Simulation summary

Formula  Space group  Method  net magnetic moment μ [Bohr magnetons per atom]
Li2ThSb2  P-3m1  r²SCAN+rVV10  0.00
NaCdF<sub>3</sub>  P-31c  DFT-r2SCAN  0.00